- LaAlTa2O8 (C2): PBE unit-cell volume 324.1 Å³, number of atoms in the cell 24